Computed values

compound, space group, functional, remark, result
ZnAl2O4(001)–Cd(0001) interface, -, r²SCAN+rVV10, this method failed a lab check: a work of adhesion's change between two substrates, work of separation 0.51 J/m²; work of adhesion (at most twice the metal's surface energy) 0.51 J/m²; contact angle 84 degrees
KZnBe3F9, P-6c2, r2SCAN, -, "rms displacement at 298 K (F, c) 0.147 Å; rms displacement at 298 K (F, perpendicular to c) 0.128 Å"